compound; space group; method; in-plane electron effective mass m*ab [m0]; c-axis electron effective mass [m0]
ZnAl4As4Se; No. 160; r2SCAN; 0.32; 0.49